Simulation summary

Hf<sub>3</sub>Si<sub>5</sub> in Cmcm, No. 63 by DFT (r2SCAN) => enthalpy of formation -0.57 eV/atom
Ti<sub>6</sub>Ir<sub>5</sub>Ga in C2/m, No. 12 by DFT (r2SCAN) => enthalpy of formation -0.88 eV/atom